We ran hybrid DFT (HSE06) on AuNa₂CsS₂ (space group I4mm) and found that its total magnetic moment is 0.00 μB/formula unit.
We ran r²SCAN+U+rVV10 on lithium ferrophosphate (space group P4/n) and found that its net magnetic moment is 0.00 μB/formula unit.
We ran DFT (r2SCAN) on TaBa₂KO₅ (space group P4/nmm) and found that its net magnetic moment is 0.00 μB/formula unit.
We ran DFT (r2SCAN) on Hf2MoC2N (space group P63/mmc) and found that its net moment is 0.00 μB/formula unit.
We ran hybrid DFT (HSE06) on CoSeS (space group Pmn21) and found that its total spin moment is 1.00 μB per formula unit.
When V₂ZnTeO₈ (space group P-4) is calculated with DFT (r2SCAN), the total magnetic moment is 0.00 μB per formula unit.
We ran HSEsol on GaAgRb₂Br₆ (space group Fm-3m) and found that its total magnetic moment per formula unit is 0.00 μB.
When Ni₁₅CrGe₄ (space group P4/mmm) is calculated with DFT (r2SCAN), the total magnetic moment per formula unit is 1.65 μB.
We ran DFT (r2SCAN) on Al₂Co₄TaSc (space group P4/mmm) and found that its total magnetic moment is 0.00 μB per formula unit.
We ran DFT (LDA) on MoLiP₂O₈ (space group P2₁/c) (remark: another spin order may be lower) and found that its magnetic moment is 1.00 μB per formula unit.
We ran DFT-PBEsol on PbFe₃Si₂ (space group P-6m2) (remark: another spin order may be lower) and found that its magnetic moment is 4.13 μB/formula unit.
When gold(I) sulfate (space group Ccce) is calculated with r²SCAN+D4, the magnetic moment is 0.00 μB/formula unit.
When CuSe (space group R-3m) is calculated with r²SCAN+rVV10, the magnetic moment per formula unit is 0.00 μB.
When Co₂W (space group Fd-3m) is calculated with DFT (r2SCAN) (remark: another spin order may be lower), the magnetic moment is 3.93 μB/formula unit.
We ran DFT (r2SCAN) on La2CoSnO6 (space group Fm-3m) (remark: another spin order may be lower) and found that its total spin moment per formula unit is 3.0 μB.
We ran r²SCAN+U+rVV10 on TlSrMnCl5 (space group C2/c) and found that its total magnetic moment per formula unit is 0.00 Bohr magnetons.